{"compound": "Sr3Al2MoO9", "space_group": "P-3m1", "system": "electrons", "method": "HSE06 with spin–orbit coupling", "Seebeck coefficient at 300 K (doping 1e+18 per cm³) [μV/K]": -652, "Seebeck coefficient at 300 K (doping 1e+19 per cm³) [μV/K]": -458, "Seebeck coefficient at 300 K (doping 1e+20 per cm³) [μV/K]": -286, "Seebeck coefficient at 300 K (doping 1e+21 per cm³) [μV/K]": -140}